Calculated properties

According to B3LYP, AsS₂ (space group C2/m, No. 12) (same cell size and shape as SbS₂) has a computed band gap of 2.1 eV.
According to r2SCAN+rVV10, Cs₂Y₂US₆ (space group C2/m, No. 12) has an electrons per atom (filled shells, Cs 5p) of 6.0, a band centre from the valence band top (filled shells, Cs 5p) of -8.93 eV, an electrons per atom (filled shells, Y 4d) of 1.7, an electrons per atom (filled shells, U 6d) of 2.3, an electrons per atom (filled shells, U 5f) of 2.8 and a band centre from the valence band top (filled shells, U 5f) of -0.70 eV.
According to r2SCAN+U, Li₄Ni₃Sn₃Nb₂O₁₆ (space group Cm, No. 8) has a computed band gap of 2.6 eV.
At the r2SCAN meta-GGA level, CsScZr₂SbTe(001) (space group P4mm, No. 99) (alternative termination) shows a surface energy of 0.5 J/m².